DFT results

formula	symmetry	method	remark	result
Au2CuSn	No. 99	PBEsol	-	volume of the unit cell 69.30 Å³; number of formula units Z 1
MoRu9W2	No. 164	HSE06	-	volume of the unit cell (Z = 1) 165.7 Å³
InGaSn4P2	P-6m2	PBEsol	-	volume of the unit cell 187.1 Å³; number of formula units Z 1
Co4LuNaO8	No. 216	r2SCAN	-	volume of the unit cell (Z = 4) 578.6 Å³; volume per atom 10.33 Å³
AlRhTi2	No. 123	MACE-MPA-0 (machine-learned potential)	doubtful: it relaxed to a cell whose proportions differ from the given one's by over 8%	volume of the unit cell 61.19 Å³; number of atoms in the cell 4; volume per atom 15.30 Å³
FrRb2Ag3P2	R-3m	HSE06	-	volume of the unit cell (hexagonal axes) 733.0 Å³; number of formula units Z 3
BCa3N4Y	No. 12	r2SCAN	-	volume of the unit cell 527.4 Å³; number of atoms in the cell 36
HKO	No. 4	PBEsol	doubtful: it relaxed to a cell whose proportions differ from the given one's by over 8%	volume of the unit cell (6 atoms) 79.11 Å³
Lu2PbS4	No. 62	r2SCAN	-	volume of the unit cell 667.8 Å³; number of formula units Z 4
CdIn4SSb4	No. 160	r2SCAN+rVV10	-	volume of the unit cell (hexagonal axes) 985.8 Å³; number of atoms in the cell 30
ordered Ta0.25Nb0.75Pt3	No. 42	PBEsol	-	volume of the unit cell 983.8 Å³; number of atoms in the cell 64
Si	Ia-3	PBEsol	-	volume of the unit cell 288.0 Å³; number of atoms in the cell 16; volume per atom 18.00 Å³